First-principles data

TiCoIrGa intermetallic in F-43m, #216 was studied in r²SCAN, where its titanium 3d density of states at the Fermi energy per eV per titanium atom equals 0.41, its cobalt 3d density of states at the Fermi energy per eV per cobalt atom equals 0.29, its iridium 5d density of states at the Fermi energy per eV per iridium atom equals 0.22, its gallium 4s density of states at the Fermi energy per eV per gallium atom equals 0.019 and its gallium 4p density of states at the Fermi energy per eV per gallium atom equals 0.18.
RbCeP2S6 in P21/c, #14 was studied in r²SCAN+rVV10, where its occupation n_4p per Rb atom equals 6.0, its mean energy of the filled rubidium 4p states measured from the valence band edge equals -10.68 eV, its occupation n_5d per Ce atom equals 1.7, its occupation n_4f per Ce atom equals 1.2, its mean energy of the filled cerium 4f states measured from the valence band edge equals -0.18 eV and its occupation n_3p per P atom equals 2.9.
RbTlSnCl6 in P-31c was studied in r²SCAN+rVV10, where its principal EFG component V_zz at the Sn site equals 0.36 ×10²¹ V/m², its asymmetry parameter of the electric field gradient at Sn equals 0.00, its principal EFG component V_zz at the Cl site equals 17.7 ×10²¹ V/m², its asymmetry parameter of the electric field gradient at Cl equals 0.14, its abs(C_Q) for Cl equals 34.9 MHz and its highest Cl NQR frequency equals 17.5 MHz.
An isolated sheet of As2SSe2 in R-3m, #166 (1 ML) was studied in r²SCAN+SOC (remark: doubtful: it includes the strain energy of another functional's geometry), where its formation energy equals -0.07 eV atom⁻¹.
Electrons in the conduction band of triclinic tungstic oxide in P-1, #2 was studied in r²SCAN+SOC, where its Seebeck coefficient (1e+18 cm⁻³ doping, 600 K) equals -625 μV/K, its Seebeck coefficient (1e+19 cm⁻³ doping, 600 K) equals -427 μV/K, its Seebeck coefficient (1e+20 cm⁻³ doping, 600 K) equals -229 μV/K and its Seebeck coefficient (1e+21 cm⁻³ doping, 600 K) equals -63 μV/K.
Al_Ti in lithium thallium titanium sulfide (Li3TlTiS4) in P-43m, #215 was studied in r²SCAN+rVV10 with HSE06 band edges (remark: further charges may be stable), where its number of unpaired electrons in the +1 charge state equals 0.00, its number of unpaired electrons in the 0 charge state equals 1 and its number of unpaired electrons in the -1 charge state equals 0.00.
Within r²SCAN+U, zinc cobalt aluminum oxide (ZnCoAl4O8) in F-43m, #216 (remark: without scattering by spins) is found to have a lattice thermal conductivity along the a axis at 300 K from the Boltzmann transport equation with r2SCAN+U of 28.99 W/(m·K), a r2SCAN+U phonon thermal conductivity in the b direction at 300 K from the Boltzmann transport equation of 28.99 W/(m·K), a r²SCAN+U Boltzmann transport lattice thermal conductivity κ_lat along [001] at 300 K of 28.99 W/(m·K), a r2SCAN+U Boltzmann-transport lattice thermal conductivity κ_l along the highest-κ direction at 300 K of 28.99 W/(m·K) and a κ_l,avg (300 K, isotopically pure, BTE, r²SCAN+U) of 29.65 W/(m·K).
lithium silver oxide (LiAg3O2) in Ibam, #72 (300 K) was studied in r²SCAN, where its force from third-order IFCs as % of that from second-order IFCs at classical thermal displacements equals 24, its percent 4-phonon contribution to τ⁻¹ of heat-carrying phonons equals 25 and its coherence contribution to lattice thermal conductivity in percent equals 13.